DFT results

compound	space group	functional	result
Co3Mn4Pt	P4/mmm, tetragonal	PBEsol	unit-cell volume (Z = 1) 95.67 Å³
Ag6Cl5I	Cmmm, orthorhombic	PET-OMat-S (machine-learned potential)	unit-cell volume (24 atoms) 559.6 Å³